At the r2SCAN with HSE06 band edges level, the point defect Ho_{Mg} in magnesium metagermanate (MgGeO3) (space group Pbca) (Wyckoff position 8c at (0.16, 0.12, 0.51)) shows a non-4f unpaired-electron count for net charge +1 of 0.00, a non-4f unpaired-electron count for net charge 0 of 1 and a non-4f unpaired-electron count for net charge -1 of 0.00. At the r2SCAN meta-GGA level, Hf3Cu4Sn4 (space group I-42m) shows a ρλ along the worst axis of 820 ×10⁻¹⁶ Ω m². According to r2SCAN meta-GGA, ScB2/α-Ga2O3(0001) has an interfacial energy γ of -3.12 J m⁻². According to r2SCAN meta-GGA, Ag3SiS4 (space group I-42m) has a wavelength of the dip in reflectivity of 700 nm and a reflectance R(λ_dip) of 5 %. According to r2SCAN meta-GGA, SrCdAl3 (space group I4mm) has a ρ_calc of 4.09 g/cc, an E_hull (compound itself excluded from the hull) of 0 meV/atom, a cohesive energy of 3.00 eV per atom and a density of states at the Fermi energy of 0.20 per eV per atom. At the r2SCAN+U level, NiCo(PO4)2 (space group P2_1/m) shows a hull distance of 103 meV/atom and a ρ_calc of 3.95 g/cc. According to r2SCAN meta-GGA, the (0001) surface of LaScCu2Si2 (space group P-3m1) (ending in half a plane of La over Si) has a work function φ of 2.05 eV. According to r2SCAN meta-GGA, Sr2Pd3Zn4Ga (space group P-4m2) has a bulk modulus of 74 GPa.